Calculated properties

With rVV10, we obtain for C14H10N4 [P-1, triclinic] a conventional cell volume of 264.2 Å³ and a number of atoms in the cell of 28.